- tetragonal zinc antimonite (P4_2/mbc, No. 135), vacant oxygen site (VO), site 8h at 0.14 0.4 0: r²SCAN with HSE06 band edges (remark: further charges may be stable) (2+/0) defect level above the top of the valence band 2.15 eV, (2+/0) defect level below the bottom of the conduction band 1.48 eV
- Rb2KInI2Br2 (P2/m): r²SCAN0+SOC calculated electronic band gap 4.50 eV
- YbOBr (P4/nmm), at 600 K: r²SCAN+rVV10 heat-carrier mean free path (median) 3.8 nm, median vg of heat-carrying phonons 2.2 km/s, median lifetime of heat-carrying phonons 2.2 ps
- monoclinic Rh2SnSb (P2_1/m, No. 11): r2SCAN Vzz(Sn) 7.55 ×10²¹ V/m², Sn quadrupolar asymmetry parameter ηQ 0.92, Vzz(Sb) 12.3 ×10²¹ V/m², Sb quadrupolar asymmetry parameter ηQ 0.85, absolute value of the nuclear quadrupole coupling constant of antimony 161 MHz, highest zero-field quadrupole resonance frequency of the Sb nuclei 43.7 MHz
- Hf3TaS2TeSe5 (Pm): rVV10 formation enthalpy -1.15 eV atom⁻¹
- monoclinic CsRb2GdF6 (C2/m, No. 12): r2SCAN number of electrons in occupied 4f states per Gd atom 7.1, Gd 4f-band center vs. VBM (occupied states) -0.66 eV, number of electrons in occupied 2p states per F atom 5.7, F 2p-band center vs. VBM (occupied states) -1.42 eV
- orthorhombic BaRu2Ge2 (Fddd, No. 70), single magnesium impurity atom: r2SCAN (remark: it replaces Ba) solution energy E_sol at solute saturation 1.30 eV, volume change ΔV -8.3 Å³ per solute atom
- monoclinic Ti2NiPtGe2 (Pm, No. 6): r2SCAN calculated electronic band gap 0.58 eV